DFT results

tetragonal V2ZnO4 (I41/a), V 2p core-level photoemission, reference: vanadium, in space group 229
functional: DFT-r2SCAN
initial-state contribution to the binding energy shift: 0.42 eV